Simulation summary

Cd₄CoO₅ [C2/m]; DFT (r2SCAN); magnetic moment: 0.00 μB per formula unit
EuMnO₂ [R3̄m]; r²SCAN+rVV10 (remark: not the ground state); total spin moment: 11.71 μB per formula unit
AgCuVO₄ [Pnma]; DFT (r2SCAN); total magnetic moment: 0.00 μB per formula unit
SmRuGe [I4/mmm]; DFT (r2SCAN) (remark: 4f moments left out); total magnetic moment: 0.00 μB per formula unit
Mg₂VPN₄ [Fmm2]; optB86b-vdW; total magnetic moment: 0.00 μB per formula unit
Cr₃ZnB [P4̄m2]; DFT (r2SCAN); net magnetic moment: 0.00 μB/formula unit
ReSTe [P6̄m2]; PBE+D3(BJ); total spin moment per formula unit: 0.24 μB
gillespite I (BaFeSi₄O₁₀); DFT-LDA; magnetic moment: 4.0 μB/formula unit
TaNbCo4Ga2 [P4/mmm]; DFT (PBEsol) (remark: another spin order may be lower); total magnetic moment per formula unit: 3.93 μB
Rb₂FeCrF₆ [I4/mmm]; r²SCAN+U; net moment: 0.00 μB/formula unit
Cu₂CoSnSe₄ (copper cobalt tin selenide) [Fmm2]; WC; magnetic moment: 0.00 μB per formula unit
CsRb₃V₄F₁₂ [P6₃/mmc]; r²SCAN+U; net moment per formula unit: 0.00 μB
MnB₄ (manganese tetraboride) [Pnnm]; mBEEF (remark: other calculations of this phase find no net moment); total spin moment: 0.67 μB/formula unit
TiAgAl [P2/m]; DFT (r2SCAN); magnetic moment per formula unit: 0.00 μB
B20 manganese monogermanide; DFT (PBE); magnetic moment: 2.01 μB per formula unit
Cs₂CuCdInS₄ [Cc]; DFT (r2SCAN); magnetic moment: 0.00 μB per formula unit
NiSO₄ (nickelous sulfate) [Cmcm]; r²SCAN+D3 (remark: in its own antiferromagnetic order); total spin moment per formula unit: 0.00 μB
CuZnBeGaS₄ [P222₁]; r²SCAN+rVV10; net moment m per formula unit: 0.00 Bohr magnetons
NO2I [Pmmn]; r²SCAN+D4; total magnetic moment: 0.00 μB per formula unit
Lu₂CrThO₈ [P4̄2m]; DFT (r2SCAN); net moment per formula unit: 0.00 μB
V₅CrFe₄ [P4/mmm]; rVV10; total magnetic moment: 2.47 μB/formula unit
CaZn₃Fe₈O₁₆ [C2]; r²SCAN+U; total magnetic moment: 30.00 μB per formula unit
Sc₃Al₅O₁₂ [Ia3̄d]; DFT-LDA; total magnetic moment: 0.00 μB per formula unit
Li₃CrO₄ (lithium chromate(V)) [Pmn2₁]; r²SCAN+U; total spin moment: 1.00 μB per formula unit